Crystal  Space group  Functional  Result
trigonal Cs2LiGaF6  P-3m1  r²SCAN+rVV10  unit cell volume 164.2 Å³; number of atoms in the cell 10
tetragonal Pb4O(SO4)3  I-4  DFT-PBE  unit cell volume 594.4 Å³; number of atoms in the cell 40
orthorhombic Ta5Rh  Cmmm  r²SCAN+SOC  conventional cell volume (Z = 2) 206.1 Å³
orthorhombic Sc2InN3  Pmmm  PET-OMAD-S (machine-learned potential)  unit-cell volume (12 atoms) 139.6 Å³
hexagonal Y3IrCu2Al3  P-62m  DFT-r2SCAN  volume of the conventional unit cell 173.4 Å³; number of atoms in the cell 9
orthorhombic Sr2Ni3P3  Immm  DFT-r2SCAN  unit-cell volume (32 atoms) 541.4 Å³
monoclinic CuAl3  C2/m  DFT-r2SCAN  unit cell volume (8 atoms) 117.5 Å³; volume per atom 14.69 Å³
orthorhombic CaGe2Te3  Immm  MACE-MPA-0 (machine-learned potential)  cell volume 353.5 Å³; number of atoms in the cell 12
Si3CN4  Pm  r²SCAN+D3(BJ)  cell volume V 84.17 Å³; number of atoms in the cell 8
hexagonal MoAlB4  P6/mmm  OFR2  unit cell volume (Z = 1) 51.81 Å³
orthorhombic Ta11W  Cmmm  DFT-PBEsol  unit cell volume 419.5 Å³; number of formula units Z 2
Hf4GaN2  Cmcm  DFT-r2SCAN  volume of the unit cell 418.3 Å³; number of atoms in the cell 28